Calculated properties

Bi2Ge2O7 [#12], conduction electrons by HSE06 + spin-orbit coupling => Seebeck coefficient at 900 K (doping 1e+18 per cm³) -570 μV/K, Seebeck coefficient at 900 K (doping 1e+19 per cm³) -372 μV/K, Seebeck coefficient at 900 K (doping 1e+20 per cm³) -186 μV/K, Seebeck coefficient at 900 K (doping 1e+21 per cm³) -62 μV/K
alpha-NaOH, conduction electrons by HSE06 + spin-orbit coupling => Seebeck coefficient at 900 K (doping 1e+18 per cm³) -550 μV/K, Seebeck coefficient at 900 K (doping 1e+19 per cm³) -353 μV/K, Seebeck coefficient at 900 K (doping 1e+20 per cm³) -168 μV/K
SrGa4O7 [#15], conduction electrons by HSE06 + spin-orbit coupling => Seebeck coefficient at 900 K (doping 1e+18 per cm³) -511 μV/K, Seebeck coefficient at 900 K (doping 1e+19 per cm³) -315 μV/K, Seebeck coefficient at 900 K (doping 1e+20 per cm³) -138 μV/K
Ir2S3 [#60], conduction electrons by r2SCAN + spin-orbit coupling (remark: The undoped crystal's own electrons and holes change the coefficient by 10 μV/K or more up to 10¹⁹ per cm³ at 900 K, and the second set's often at heavier doping and lower temperature too. Those values hang on the gap, and on giving electrons and holes the same relaxation time. r2SCAN usually makes a gap too narrow) => Seebeck coefficient at 900 K (doping 1e+18 per cm³) -344 μV/K, Seebeck coefficient at 900 K (doping 1e+19 per cm³) -595 μV/K, Seebeck coefficient at 900 K (doping 1e+20 per cm³) -408 μV/K, Seebeck coefficient at 900 K (doping 1e+21 per cm³) -213 μV/K
rhombohedral BiAlO3 [#161], p-type carriers by HSE06 + spin-orbit coupling => Seebeck coefficient at 900 K (doping 1e+18 per cm³) 845 μV/K, Seebeck coefficient at 900 K (doping 1e+19 per cm³) 647 μV/K, Seebeck coefficient at 900 K (doping 1e+20 per cm³) 448 μV/K, Seebeck coefficient at 900 K (doping 1e+21 per cm³) 253 μV/K
pyrite-type SnO2 [Pa-3], holes by HSE06 + spin-orbit coupling => Seebeck coefficient at 900 K (doping 1e+18 per cm³) 889 μV/K, Seebeck coefficient at 900 K (doping 1e+19 per cm³) 691 μV/K, Seebeck coefficient at 900 K (doping 1e+20 per cm³) 492 μV/K, Seebeck coefficient at 900 K (doping 1e+21 per cm³) 294 μV/K
SrSb2O4 [#12], conduction electrons by r2SCAN + spin-orbit coupling => Seebeck coefficient at 900 K (doping 1e+18 per cm³) -796 μV/K, Seebeck coefficient at 900 K (doping 1e+19 per cm³) -598 μV/K, Seebeck coefficient at 900 K (doping 1e+20 per cm³) -401 μV/K, Seebeck coefficient at 900 K (doping 1e+21 per cm³) -210 μV/K
LaScO2S [#99], p-type carriers by HSE06 + spin-orbit coupling => Seebeck coefficient at 900 K (doping 1e+18 per cm³) 722 μV/K, Seebeck coefficient at 900 K (doping 1e+19 per cm³) 525 μV/K, Seebeck coefficient at 900 K (doping 1e+20 per cm³) 331 μV/K, Seebeck coefficient at 900 K (doping 1e+21 per cm³) 160 μV/K
BaTaO2N [#123], conduction electrons by HSE06 + spin-orbit coupling => Seebeck coefficient at 900 K (doping 1e+18 per cm³) -633 μV/K, Seebeck coefficient at 900 K (doping 1e+19 per cm³) -436 μV/K, Seebeck coefficient at 900 K (doping 1e+20 per cm³) -251 μV/K, Seebeck coefficient at 900 K (doping 1e+21 per cm³) -108 μV/K
tetragonal Rb2TeBr6, conduction electrons by HSE06 + spin-orbit coupling => Seebeck coefficient at 900 K (doping 1e+18 per cm³) -664 μV/K, Seebeck coefficient at 900 K (doping 1e+19 per cm³) -466 μV/K, Seebeck coefficient at 900 K (doping 1e+20 per cm³) -270 μV/K, Seebeck coefficient at 900 K (doping 1e+21 per cm³) -89 μV/K
orthorhombic LaGaO3, conduction electrons by HSE06 + spin-orbit coupling => Seebeck coefficient at 900 K (doping 1e+18 per cm³) -535 μV/K, Seebeck coefficient at 900 K (doping 1e+19 per cm³) -339 μV/K, Seebeck coefficient at 900 K (doping 1e+20 per cm³) -158 μV/K
wurtzite BP, p-type carriers by HSE06 + spin-orbit coupling => Seebeck coefficient at 900 K (doping 1e+18 per cm³) 587 μV/K, Seebeck coefficient at 900 K (doping 1e+19 per cm³) 390 μV/K, Seebeck coefficient at 900 K (doping 1e+20 per cm³) 202 μV/K, Seebeck coefficient at 900 K (doping 1e+21 per cm³) 71 μV/K
GaTiSbO6 [#102], p-type carriers by r2SCAN + spin-orbit coupling => Seebeck coefficient at 900 K (doping 1e+18 per cm³) 696 μV/K, Seebeck coefficient at 900 K (doping 1e+19 per cm³) 498 μV/K, Seebeck coefficient at 900 K (doping 1e+20 per cm³) 302 μV/K, Seebeck coefficient at 900 K (doping 1e+21 per cm³) 129 μV/K
Ta2PdS6 [C2/m], holes by r2SCAN + spin-orbit coupling (remark: The undoped crystal's own electrons and holes change the coefficient by 10 μV/K or more up to 10²⁰ per cm³ at 300 K, up to 10²⁰ at 600 K and up to 10²⁰ at 900 K, and the second set's often at heavier doping and lower temperature too. Those values, of which some even have their sign reversed, hang on the overlap, and on giving electrons and holes the same relaxation time. r2SCAN can close a real gap. HSE06 gives these bands a gap of 0.32 eV) => Seebeck coefficient at 900 K (doping 1e+18 per cm³) -7 μV/K, Seebeck coefficient at 900 K (doping 1e+19 per cm³) -5 μV/K, Seebeck coefficient at 900 K (doping 1e+20 per cm³) 16 μV/K, Seebeck coefficient at 900 K (doping 1e+21 per cm³) 29 μV/K
Bi4In2S9 [P-3c1], electrons by r2SCAN + spin-orbit coupling (remark: The undoped crystal's own electrons and holes change the coefficient by 10 μV/K or more up to 10¹⁹ per cm³ at 900 K, and the second set's often at heavier doping and lower temperature too. Those values hang on the gap, and on giving electrons and holes the same relaxation time. r2SCAN usually makes a gap too narrow. HSE06 gives these bands a gap of 0.86 eV) => Seebeck coefficient at 900 K (doping 1e+18 per cm³) -238 μV/K, Seebeck coefficient at 900 K (doping 1e+19 per cm³) -351 μV/K, Seebeck coefficient at 900 K (doping 1e+20 per cm³) -194 μV/K, Seebeck coefficient at 900 K (doping 1e+21 per cm³) -75 μV/K
InPO4 [#62], conduction electrons by HSE06 + spin-orbit coupling => Seebeck coefficient at 900 K (doping 1e+18 per cm³) -523 μV/K, Seebeck coefficient at 900 K (doping 1e+19 per cm³) -326 μV/K, Seebeck coefficient at 900 K (doping 1e+20 per cm³) -146 μV/K